DFT results

At the r2SCAN with HSE06 band edges level, interstitial Ti in LiNbO3-type ZnTiO3 (R3c) (in the growth that favours it most) (remark: further charges may be stable) shows a defect formation energy at the valence band maximum (q = +3) of -6.88 eV and a defect formation energy at the valence band maximum (q = +2) of -3.56 eV. According to r2SCAN with HSE06 band edges, a vacancy on the Sc sublattice in scandium indium oxide (Sc<sub>4</sub>In<sub>2</sub>O<sub>9</sub>) (P-3c1) (site 4d at 1/3 2/3 0.31, in the growth that favours it most) has a defect formation energy at the valence band maximum (q = +3) of 2.60 eV, a defect formation energy at the valence band maximum (q = +2) of 3.15 eV, a defect formation energy at the valence band maximum (q = +1) of 4.38 eV, a defect formation energy at the valence band maximum (q = 0) of 5.92 eV, a defect formation energy at the valence band maximum (q = -1) of 7.34 eV and a defect formation energy at the valence band maximum (q = -2) of 8.57 eV. At the r2SCAN+rVV10 with HSE06 band edges level, the Se self-interstitial in InAsSe<sub>3</sub> (Cmc2<sub>1</sub>) (in the growth that favours it most) shows a defect formation energy at the valence band maximum (q = +4) of 0.75 eV, a defect formation energy at the valence band maximum (q = +3) of 0.68 eV, a defect formation energy at the valence band maximum (q = +2) of 0.52 eV, a defect formation energy at the valence band maximum (q = +1) of 1.13 eV, a defect formation energy at the valence band maximum (q = 0) of 1.19 eV and a defect formation energy at the valence band maximum (q = -2) of 4.33 eV. According to r2SCAN+rVV10 with HSE06 band edges, F on I's site in ScI3 (R-3) (in the growth that favours it most) has a defect formation energy at the valence band maximum (q = 0) of 0.51 eV. At the r2SCAN with HSE06 band edges level, a N-on-Se substitution in zinc beryllium selenide (Zn<sub>3</sub>BeSe<sub>4</sub>) (I-42m) (in the growth that favours it most) shows a defect formation energy at the valence band maximum (q = +1) of 3.57 eV, a defect formation energy at the valence band maximum (q = 0) of 3.58 eV and a defect formation energy at the valence band maximum (q = -1) of 3.67 eV. At the r2SCAN with HSE06 band edges level, a vacancy on the Mg sublattice in BaMg<sub>3</sub>(CO<sub>3</sub>)<sub>4</sub> (R32) (in the growth that favours it most) (remark: further charges may be stable) shows a defect formation energy at the valence band maximum (q = +2) of 3.86 eV, a defect formation energy at the valence band maximum (q = +1) of 4.28 eV, a defect formation energy at the valence band maximum (q = -1) of 3.94 eV and a defect formation energy at the valence band maximum (q = -2) of 6.45 eV. At the r2SCAN with HSE06 band edges level, a N-on-S substitution in strontium magnesium sulfide (SrMg<sub>2</sub>S<sub>3</sub>) (P-3m1) (site 2d at 1/3 2/3 0.8, in the growth that favours it most) shows a defect formation energy at the valence band maximum (q = +3) of 0.70 eV, a defect formation energy at the valence band maximum (q = +2) of 0.94 eV, a defect formation energy at the valence band maximum (q = 0) of 2.51 eV and a defect formation energy at the valence band maximum (q = -1) of 3.54 eV. According to r2SCAN with HSE06 band edges, Al vacancy in Sr6Sc2Al4O15 (C2) (site 4c at 0.19 0.04 0.76, in the growth that favours it most) (remark: further charges may be stable) has a defect formation energy at the valence band maximum (q = -3) of 9.98 eV.